Calculated properties

Formula  Space group  Theory  Result
Hf3C2N  P-3m1  HSE12s+SOC  unit cell volume (Z = 1) 73.05 Å³; volume per atom 12.17 Å³
Co2HfSnO6  R3  r²SCAN+U+rVV10  cell volume (hexagonal axes) 339.6 Å³; number of atoms in the cell 30; volume per atom 11.32 Å³
Na2YBiTe3Se  Pm  PBEsol  unit-cell volume 240.0 Å³; number of formula units Z 1
As2Sb2S3Te3  C2/m  PBE  cell volume (20 atoms) 572.7 Å³